Simulation summary

At the HSE06 level, triclinic RuP3 (P-1, no. 2) shows an E_form of -0.71 eV atom⁻¹. According to r²SCAN+rVV10, triclinic C6H6B2O4F2 (P-1, no. 2) has an E_form of -0.95 eV atom⁻¹. At the HSE06 level, tetragonal Ir4Zn3Sn (I4/mmm, no. 139) shows a cell volume per atom of 14.3 Å³ per atom. According to r2SCAN, trigonal LiMgIrCl6 (P-31c, no. 163) has an average atomic basin volume of lithium from Bader analysis of 4.1 Å3, an average atomic basin volume of magnesium from Bader analysis of 5.4 Å3, an average atomic basin volume of iridium from Bader analysis of 14.9 Å3 and an average atomic basin volume of chlorine from Bader analysis of 27.6 Å3. According to r²SCAN+rVV10, monoclinic Cs2La2HfS6 (C2/m, no. 12) has a convex hull distance ΔE_hull of 48 meV per atom, a cohesive energy per atom of 5.28 eV atom⁻¹, a mass density of 4.30 g/cc and a formation energy per atom including spin-orbit coupling of -2.079 eV atom⁻¹. According to r²SCAN+rVV10, rhombohedral HgSiF6 (R-3, no. 148) has a total magnetic moment per atom of 0.00 Bohr magnetons per atom. At the HSE06+SOC level, p-type transport in trigonal AlGeTe3 (P-31m, no. 162) shows a peak τ-scaled power factor σS²/τ at room temperature under the constraint abs(S) ≥ 100 μV K⁻¹ of 6.0 ×10¹⁰ W/(m K² s). According to r2SCAN, trigonal Ca6IrAu (P-31c, no. 163) has a Vzz at the Ca nucleus of -3.41 ×10²¹ V/m², an EFG asymmetry parameter η at the Ca site of 0.25, an absolute value of eQV_zz/h at the calcium nucleus of 3.37 MHz and a highest NQR transition frequency for Ca of 0.717 MHz.